Simulation summary

Formula  Space group  System  Method  Remark  Result
ZnBeSe2  Pna21  T/K = 300  r2SCAN  -  lattice thermal conductivity 15 W m⁻¹ K⁻¹; lattice contribution to thermal conductivity in the isotopically pure limit 16 W m⁻¹ K⁻¹; κ_lat (grain size 100 nm) 6.1 W m⁻¹ K⁻¹; thermal diffusivity of the lattice 8.4 mm²/s; heat capacity at constant volume (C_v) 1.84 MJ/(m³ K); anharmonic phonon linewidth as a percentage of phonon frequency (weighted by heat capacity) 0.60
Au2(Se2O5)(SeO3)2  C2/c  Li interstitial defect, host decomposition products as atomic reservoirs  r2SCAN with HSE06 band edges  further charges may be stable  defect formation energy ΔH_D,q (q = +1, E_F = E_V) -0.94 eV